{"compound": "cuspidine-type Pr4Ga2O9", "system": "point defect Er(Pr), crystallographic site 4e, x/a = 0.47, y/b = 0.59, z/c = 0.19", "method": "r2SCAN with HSE06 band edges", "zero phonon line (electron capture at charge +1) [eV]": 4.24, "relaxation energy (electron capture at charge +1) [eV]": 1.26, "mean phonon energy (electron capture at charge +1) [meV]": 45, "lower bound on the Huang Rhys factor (electron capture at charge +1)": 28.2, "classical barrier to nonradiative capture (electron capture at charge +1) [eV]": 1.76, "emission peak if radiative (electron capture at charge +1) [eV]": 2.98}